With DFT (PBEsol), we obtain for PdCuGa4 (P4/mmm) a resistivity ρ at 300 K of 10 μΩ cm.
With SevenNet-l3i5 (machine-learned potential), we obtain for rhombohedral Mo₂V₂W (R3̄m) a Voigt–Reuss–Hill shear modulus of 44.90 GPa, an E_Hill of 127.2 GPa, an elastic tensor component C11 of 309.3 GPa, an elastic tensor component C12 of 212.9 GPa, an elastic tensor component C13 of 234.8 GPa and an elastic tensor component C33 of 324.7 GPa.
With PBEsol, at the ground state's structure, we obtain for KAcO2 (R-3m) an estimated energy separation from the Ce³⁺ 5d state to the conduction band minimum of -0.21 eV.
Calculations on Sr_{Ag} in monoclinic AgAs₃Rb₂Se₆ (P2₁/c) (in the growth that favours it most) with r²SCAN+rVV10 with HSE06 band edges (remark: further charges may be stable) yield a defect formation energy with EF halfway between the VBM and CBM of 1.55 eV.
Calculations on amorphous Ta54Si30Al8La8 oxide with r²SCAN+rVV10 (remark: a learned potential made the glass; this method failed its lab check; its conductivities tend to be low) yield a thermal conductivity at 600 K from Allen-Feldman theory of 0.725 W/(m·K).
Calculations on monoclinic O₆OsSr₂Yb (P2₁/c) with r2SCAN meta-GGA yield an E_above_hull of 0.0 meV atom⁻¹, an E_coh per atom of 5.74 eV per atom, a density of 7.79 g/cm3 and a formation energy E_f calculated with spin–orbit coupling (SOC) of -2.679 eV per atom.
With r2SCAN meta-GGA, we obtain for BaSm2PdO5 (P4/mbm) an rms displacement of O along c at 298 K of 0.086 angstrom and a root-mean-square displacement of oxygen perpendicular to the c axis at 298 K of 0.093 angstrom.
Calculations on monoclinic Ca₈Pd₂Pt (Cm) with r2SCAN meta-GGA yield a Fermi-level density of states g(EF) in the presence of SOC of 0.47 per eV per atom.
With r2SCAN meta-GGA, we obtain for hexagonal Ga₃NiSn₂Y₃ (P6̄2m) a reflectance at a wavelength of 450 nm of 52 %, a reflectance at a wavelength of 550 nm of 53 %, a reflectance at a wavelength of 633 nm of 53 % and a reflectance at a wavelength of 650 nm of 52 %.
With r2SCAN meta-GGA, we obtain for a (110) slab of orthorhombic Sc₃Se (Pnma) a surface energy γ of 1.1 J/m^2.
With HSE06 hybrid DFT, we obtain for F_{Te} in cubic Nb₃Sb₂Te₅ (I4̄3m) (site 12d at 0.25 0.5 0) a donor level (+1/0) above Ev of 0.54 eV and a donor ionization energy (+1/0) of 0.71 eV.
Calculations on Nᵢ⁰ in cubic Ag₇Cu (Fm3̄m) (32-atom cell) with r²SCAN+D3(BJ) yield a DOS near EF (about ±0.4 eV) of 0.299 states/eV per atom.